Within r²SCAN, AuBaMg2Si (I4mm) is found to have an energy above the hull (EAH) of 10 meV/atom, an E_coh of 3.24 eV per atom, an electronic DOS g(EF) of 0.39 per eV per atom, a bare linear specific-heat coefficient γb of 4.55 mJ/(mol K²), a calculated density of 5.57 g/cc and a ΔEf with SOC of -0.544 eV per atom.

Within r²SCAN, BaPd3S4 (Pm-3n) is found to have an energy above the hull (EAH) of 119 meV/atom, an E_coh of 4.11 eV per atom, an electronic DOS g(EF) of 0.13 per eV per atom, a bare linear specific-heat coefficient γb of 2.56 mJ/(mol K²) and a calculated density of 6.02 g/cc.

Within r²SCAN, C2Gd2Hg (C2/c) is found to have an energy above the hull (EAH) of 0.0 meV/atom, an E_coh of 5.18 eV per atom, an electronic DOS g(EF) of 0.21 per eV per atom, a bare linear specific-heat coefficient γb of 2.45 mJ/(mol K²), a calculated density of 9.23 g/cc and a ΔEf with SOC of -0.450 eV per atom.

Au3NiZr2 (P4mm) was studied in PBEsol+DMFT, where its electronic specific heat coefficient Cel/T equals 6.438 mJ/(mol K²).

RhRu3Y4 (P4/mmm) was studied in r²SCAN, where its energy above the hull (EAH) equals 20 meV/atom, its E_coh equals 5.55 eV per atom, its electronic DOS g(EF) equals 0.53 per eV per atom, its bare linear specific-heat coefficient γb equals 10.00 mJ/(mol K²) and its calculated density equals 8.08 g/cc.

Within r²SCAN, Al2NiPd5 (Pbam) is found to have an energy above the hull (EAH) of 55 meV/atom, an E_coh of 4.63 eV per atom, an electronic DOS g(EF) of 0.49 per eV per atom, a bare linear specific-heat coefficient γb of 9.28 mJ/(mol K²) and a calculated density of 9.56 g/cc.

Within r²SCAN, TaV2Sb (P42/mmc) is found to have an energy above the hull (EAH) of 70 meV/atom, an E_coh of 5.13 eV per atom, an electronic DOS g(EF) of 0.35 per eV per atom, a bare linear specific-heat coefficient γb of 3.28 mJ/(mol K²), a calculated density of 10.4 g/cc and a ΔEf with SOC of -0.169 eV per atom.

AuCuTiZn (F-43m) was studied in r²SCAN, where its energy above the hull (EAH) equals 28 meV/atom, its E_coh equals 3.65 eV per atom, its electronic DOS g(EF) equals 0.43 per eV per atom, its bare linear specific-heat coefficient γb equals 4.08 mJ/(mol K²), its calculated density equals 10.54 g/cc and its ΔEf with SOC equals -0.302 eV per atom.

HoCo3B2 (P6/mmm) was studied in r²SCAN, where its energy above the hull (EAH) equals 15 meV/atom, its electronic DOS g(EF) equals 0.32 per eV per atom, its bare linear specific-heat coefficient γb equals 4.50 mJ/(mol K²), its calculated density equals 9.46 g/cc and its net moment of the non-4f electrons equals 0.00 μB per formula unit.

Within r²SCAN, FePt3Sb8 (P2/m) is found to have an energy above the hull (EAH) of 32 meV/atom, an E_coh of 3.87 eV per atom, an electronic DOS g(EF) of 0.21 per eV per atom, a bare linear specific-heat coefficient γb of 5.9 mJ/(mol K²), a calculated density of 9.64 g/cc and a ΔEf with SOC of -0.359 eV per atom.

Cr3NRh (Pm-3m) was studied in r²SCAN, where its heat capacity Cv at 50 K equals 23.5 J/(mol K), its heat capacity Cv at 100 K equals 59.5 J/(mol K), its heat capacity Cv at 200 K equals 90.5 J/(mol K), its heat capacity Cv at 298 K equals 104.0 J/(mol K), its heat capacity Cv at 600 K equals 118.0 J/(mol K) and its heat capacity Cv at 1000 K equals 122.0 J/(mol K).

Within PBEsol, Sr2TiAlO6 (Fm-3m) is found to have a lowest optical phonon frequency at Γ (imaginary shown as negative) of 144.4 cm-1, an average linear thermal expansion coefficient at 300 K of 9.509 ppm/°C, a Grüneisen coefficient at a temperature of 300 K of 1.676, a heat capacity at 300 K under constant pressure of 204.7 J/(mol K) and an entropy (298.15 K) of 201.8 J/(mol K).

RhY2 (Fm-3m) was studied in PBEsol+DMFT, where its electronic specific heat coefficient Cel/T equals 7.362 mJ/(mol K²).

CuF2La2N2 (I4/mmm) was studied in r²SCAN, where its energy above the hull (EAH) equals 128 meV/atom, its E_coh equals 5.53 eV per atom, its electronic DOS g(EF) equals 0.11 per eV per atom, its bare linear specific-heat coefficient γb equals 1.75 mJ/(mol K²) and its calculated density equals 6.48 g/cc.

shandite-type In2Ni3Se2 (+2% biaxial strain parallel to (0001)) was studied in PBEsol+DMFT, where its electronic specific heat coefficient Cel/T equals 10.458 mJ/(mol K²).

Within PBEsol+DMFT, HfP2V3 (I4mm) is found to have an electronic specific heat coefficient Cel/T of 15.858 mJ/(mol K²).

Within PBEsol+DMFT, STeTi (R-3m) is found to have an electronic specific heat coefficient Cel/T of 3.084 mJ/(mol K²).

Y4SbTeSe2 (P2/m) was studied in r²SCAN+rVV10, where its energy above the hull (EAH) equals 23 meV/atom, its E_coh equals 5.28 eV per atom, its electronic DOS g(EF) equals 0.40 per eV per atom, its bare linear specific-heat coefficient γb equals 7.60 mJ/(mol K²), its calculated density equals 6.01 g/cc and its ΔEf with SOC equals -1.768 eV per atom.

Se6SrY5 (C2/m) was studied in r²SCAN+rVV10, where its energy above the hull (EAH) equals 23 meV/atom, its E_coh equals 5.40 eV per atom, its electronic DOS g(EF) equals 0.44 per eV per atom, its bare linear specific-heat coefficient γb equals 12.4 mJ/(mol K²) and its calculated density equals 5.69 g/cc.

Within PET-OMAD-S (machine-learned potential), O3ScY (R3c) is found to have a lowest optical phonon frequency at Γ (imaginary shown as negative) of 164.7 cm-1, an average linear thermal expansion coefficient at 300 K of 6.908 ppm/°C, a linear thermal expansivity normal to the c-axis at 300 K of 5.188 ppm/°C, a linear expansion coefficient α∥c at 300 K of 10.35 ppm/°C, a Grüneisen coefficient at a temperature of 300 K of 1.140 and a heat capacity at 300 K under constant pressure of 100.00 J/(mol K).

a-Zn0.42Sn0.27W0.18Si0.13O1.76 was studied in r²SCAN+rVV10 (remark: a learned potential made the glass), where its phonon entropy at 300 K equals 2.49 k_B per atom and its vibrational zero-point energy equals 72.2 meV/atom.

As4Fe3Ni (Pm) was studied in r²SCAN, where its energy above the hull (EAH) equals 32 meV/atom, its E_coh equals 3.90 eV per atom, its electronic DOS g(EF) equals 0.23 per eV per atom, its bare linear specific-heat coefficient γb equals 4.32 mJ/(mol K²) and its calculated density equals 7.77 g/cc.

C2CrLa2 (C2/m) was studied in r²SCAN, where its energy above the hull (EAH) equals 79 meV/atom, its E_coh equals 5.47 eV per atom, its electronic DOS g(EF) equals 0.35 per eV per atom, its bare linear specific-heat coefficient γb equals 4.20 mJ/(mol K²) and its calculated density equals 6.32 g/cc.

Within r²SCAN, Na5O5Ta (C2/c) is found to have an entropy of lattice vibrations at 50 K of 15 J/(mol K), an entropy of lattice vibrations at 100 K of 62 J/(mol K), an entropy of lattice vibrations at 200 K of 165 J/(mol K), an entropy of lattice vibrations at 298 K of 248 J/(mol K), an entropy of lattice vibrations at 600 K of 420 J/(mol K) and an entropy of lattice vibrations at 1000 K of 556 J/(mol K).

Within PBEsol+DMFT, AlMn2Mo (P4/mmm) is found to have an electronic specific heat coefficient Cel/T of 15.452 mJ/(mol K²).

Lu2ReC2 (Pnma) was studied in r²SCAN, where its energy above the hull (EAH) equals 0.0 meV/atom, its E_coh equals 6.87 eV per atom, its electronic DOS g(EF) equals 0.32 per eV per atom, its bare linear specific-heat coefficient γb equals 3.75 mJ/(mol K²), its calculated density equals 12.11 g/cc and its ΔEf with SOC equals -0.578 eV per atom.

BaP2Sc2 (I4/mmm) was studied in r²SCAN+rVV10, where its energy above the hull (EAH) equals 91 meV/atom, its E_coh equals 4.84 eV per atom, its electronic DOS g(EF) equals 0.40 per eV per atom, its bare linear specific-heat coefficient γb equals 4.70 mJ/(mol K²) and its calculated density equals 3.83 g/cc.

C2Se2Ti3Zr (P3m1) was studied in r²SCAN, where its energy above the hull (EAH) equals 22 meV/atom, its E_coh equals 6.24 eV per atom, its electronic DOS g(EF) equals 0.23 per eV per atom, its bare linear specific-heat coefficient γb equals 4.32 mJ/(mol K²) and its calculated density equals 6.09 g/cc.

Ti3AuZn2 (P4/mmm) was studied in r²SCAN, where its energy above the hull (EAH) equals 41 meV/atom, its E_coh equals 3.72 eV per atom, its electronic DOS g(EF) equals 0.52 per eV per atom, its bare linear specific-heat coefficient γb equals 7.38 mJ/(mol K²), its calculated density equals 8.20 g/cc and its ΔEf with SOC equals -0.326 eV per atom.

Ni2Se (Cmcm) was studied in PBEsol+DMFT, where its electronic specific heat coefficient Cel/T equals 12.324 mJ/(mol K²).

Within r²SCAN+rVV10, FeN2Se2 (C2/m) is found to have an energy above the hull (EAH) of 75 meV/atom, an E_coh of 4.13 eV per atom, an electronic DOS g(EF) of 0.16 per eV per atom, a bare linear specific-heat coefficient γb of 1.85 mJ/(mol K²) and a calculated density of 4.05 g/cc.

Within r²SCAN, Li3Np2ZrS6 (C2/m) is found to have an energy above the hull (EAH) of 49 meV/atom, an E_coh of 4.90 eV per atom, an electronic DOS g(EF) of 0.27 per eV per atom, a bare linear specific-heat coefficient γb of 7.8 mJ/(mol K²), a calculated density of 5.30 g/cc and a ΔEf with SOC of -1.799 eV per atom.